First-principles data

r2SCAN run on YRuBN in P4/nmm, #129 finished: yttrium electric field gradient (V_zz) = -8.62 ×10²¹ V/m², Y-site field-gradient asymmetry parameter = 0.00, ruthenium electric field gradient (V_zz) = 5.92 ×10²¹ V/m², Ru-site field-gradient asymmetry parameter = 0.00, size of the Ru NMR quadrupolar coupling C_Q = 65.8 MHz, max. NQR freq. (Ru) = 19.7 MHz
r2SCAN run on Mg31ZnO32 in Pm-3m, #221, at 300 K finished: upper cut-off frequency enclosing 50% of the integrated spectral thermal conductivity κ(ω) = 72 cm-1, upper cut-off frequency enclosing 90% of the integrated spectral thermal conductivity κ(ω) = 351 cm-1
r2SCAN+rVV10 run on BaTm2Se4 in Pnma, #62, at 600 K finished: 100 × F_cubic/F_harmonic at classical thermal displacements = 26, Γ_4ph as a percentage of Γ_total for heat-carrying phonons = 9, Wigner coherence term as a percentage of total κ_L = 15
OFR2 run on EuGe2-type BaSi2 finished: density of states within about 0.4 eV of the Fermi energy = 0.306 states/eV per atom
r2SCAN run on Nb5Pt4Zn in P4/mmm, #123 finished: small-sphere absorption in water over the 400–700 nm range = 12 μm²/μm³, small-sphere absorption in water over the 700–1350 nm range = 4.0 μm²/μm³
r2SCAN run on La2CoGa in P21/m, #11 finished: density of states at the Fermi energy = 0.89 per eV per atom
r2SCAN run on AcSeS in Pnma, #62 finished: bulk modulus = 63 GPa
HSE06 run on Ba3SiO5 in I4/mcm, #140, Si 2p3/2 core level finished: core-level binding energy referenced to the VBM = 98.80 eV